Calculated properties

According to DFT-r2SCAN, La9AlSn2 in P4/mmm, tetragonal has a principal EFG component V_zz at the Al site of -0.32 ×10²¹ V/m², an Al-site field-gradient asymmetry parameter of 0.00, a modulus of the aluminum nuclear quadrupole coupling e²Qq/h of 1.15 MHz, a position of the highest-frequency peak in the aluminum NQR spectrum of 0.344 MHz, a principal EFG component V_zz at the Sn site of 0.93 ×10²¹ V/m² and a Sn-site field-gradient asymmetry parameter of 0.00.
According to DFT-r2SCAN, HgBeSe2 in Pna2_1, orthorhombic has a temperature derivative of the conduction band minimum energy at room temperature without thermal expansion of -0.09 meV/K, a CBM ZPR (fixed lattice) of -27 meV and an electron–phonon renormalisation of the conduction band minimum at room temperature with fixed lattice parameters of -44 meV.
According to MACE-MPA-0+D3(BJ) (machine-learned potential), Ba2CuAgCd2S5 in Cm (+2.25% biaxial strain in the (001) plane, other dimensions held) (remark: without LO-TO splitting) has an ω_max(Γ) of 279 cm^-1.
According to DFT-r2SCAN, TlErCr2O8 in P-3m1, trigonal has a m_e* of 2.10 m_e.
According to r2SCAN+rVV10, 36.8La2O3·52.9HfO2·10.3Bi2O3 glass (remark: a learned potential made the glass) has a mass density of 7.57 g cm⁻³.
At the r2SCAN+rVV10 level, Tl2ZrBr4Cl2 in C2/m, monoclinic shows a mean Tl Bader volume of 31.2 Å3, a mean Zr Bader volume of 12.1 Å3, a mean Br Bader volume of 34.2 Å3 and a mean Cl Bader volume of 29.5 Å3.
According to DFT-r2SCAN, scheelite-type lutetium orthovanadate in I4_1/a, tetragonal has a static dielectric constant ε_0 of 15.9.
At the DFT-r2SCAN level, CsBaSb in P4/nmm, tetragonal shows a net magnetization of 0.00 μB/atom.
According to DFT-PBEsol, ordered In0.6Ga0.2Al0.2P in Cm, monoclinic has a lowest optical phonon frequency at Γ (imaginary shown as negative) of 61.06 cm^-1.
At the r2SCAN+rVV10 level, Ruddlesden–Popper Cs2SnI2Cl2 in I4/mmm, tetragonal shows a formation energy from the elements of -1.60 eV/atom.
According to r2SCAN+rVV10, a hexagonal Pt2Si3(0001)/rhombohedral RbSmS2(10-14) junction has a d_min (film–substrate) of 2.18 Å and an interfacial dipole of 1.44 eV.
At the r2SCAN+rVV10 level, ordered InSb0.75As0.25 in P-43m, cubic (at 300 K) shows a κ_L of 11 W/(m K), an isotopically pure lattice thermal conductivity of 11 W/(m K), a lattice thermal conductivity at a crystallite size of 100 nm of 4.4 W/(m K), a phononic thermal diffusivity of 9.3 mm²/s, a volumetric specific heat at constant volume of 1.21 MJ/(m³ K) and a specific-heat-weighted anharmonic phonon linewidth in percent of frequency of 1.2.
At the r2SCAN+U+rVV10 level, NiFeCl5 in C2/c, monoclinic shows an effective electron mass at 2° to the c direction of 2.7 m_e, a m_e* along b of 4.3 m_e and an electron effective mass at 2° from the normal to the bc plane of 5.4 m_e.
According to DFT-r2SCAN, the (0 1 0) face of ScZr2Bi in Cmcm, orthorhombic has a WF of 2.95 eV.
At the DFT-r2SCAN level, V2W3Cr2 in R-3m, rhombohedral shows a ħω_p of 5.25 eV, a Fermi-surface rms average of v_F of 6.01 ×10⁵ m/s, a ρ_0 × λ of 11.4 ×10⁻¹⁶ Ω m², a min. plasma freq. of 4.76 eV, a maximum Drude plasma frequency of 5.47 eV and a product of bulk resistivity and mean free path (ρ_0λ) along the optimal axis of 10.5 ×10⁻¹⁶ Ω m².
According to r2SCAN+rVV10, KSmSiSe4 in P2_1, monoclinic has an electron DOS mass m_de of 2.2 m_e, a N_C (300 K) of 7.9e+19 cm^-3, an energy separation to the next conduction band of 0.39 eV, a hole effective mass m_h* of 0.90 m_e, an effective hole mass for density of states calculations of 2.3 m_e and a N_V (300 K) of 8.7e+19 cm^-3.
At the MS-PBEl level, Ruddlesden-Popper Sr3Fe2O6 (remark: not the ground state) shows a density of states N(E) averaged over approximately E_F ± 0.4 eV of 0.207 states/eV per atom, a spin polarisation in the vicinity of the Fermi level of -56.90 % and a highest spin magnetic moment among all atomic sites of 3.800 μB.
According to HSE06 + spin-orbit coupling, electrons in CaBi2O6 in P42/mnm has a S at carrier concentration 1e+18 cm⁻³ and T = 600 K of -419 uV/K, a S at carrier concentration 1e+19 cm⁻³ and T = 600 K of -228 uV/K and a S at carrier concentration 1e+20 cm⁻³ and T = 600 K of -80 uV/K.
According to DFT-r2SCAN, Y2AuAl2 in P4/mbm has a CIELAB lightness of 75, a CIELAB red-green coordinate a* of 4, a b* value of 0.00 and a chroma C* of 4.
At the MACE-MPA-0 (machine-learned potential) level, PdNi5 in Cmmm, orthorhombic (remark: without LO-TO splitting) shows an ω_max(Γ) of 247 cm^-1.
According to DFT-r2SCAN, the (1 0 1) face of chromium dioxide in Pnma, orthorhombic has an E_surf of 0.78 J/m2.
At the DFT-r2SCAN level, the V_{O}-Ti_{Ga} complex in beta-gallium oxide shows a charge-state transition level (+3/+1) referenced to the VBM of 1.65 eV and a charge-state transition level (+1/0) referenced to the VBM of 2.77 eV.
At the DFT-HSE06 level, aluminum arsenate in P2_1, monoclinic shows a computed minimum direct band gap of 6.30 eV and a computed E_gap with SO coupling of 6.28 eV.
At the r2SCAN+rVV10 level, the (0 1 0) face of C16H17ClO2Sn in Cc, monoclinic (H termination above H (out of HC), C2Cl (out of HC4Cl), H (out of H2C), C (out of HC2), HC, HC, HC (out of HC2), HC (out of H2C), O, H, HC2 (out of HC4Cl), H3C, C (out of HC), H and Sn) shows an E_surf of 0.12 J/m2.